{"formula": "Au2InRh", "sg": "P4/mmm, tetragonal", "xc": "r2SCAN", "reflectivity at 450 nm [%]": 44, "reflectivity at 550 nm [%]": 47, "reflectivity at 633 nm [%]": 51, "reflectivity at 650 nm [%]": 51}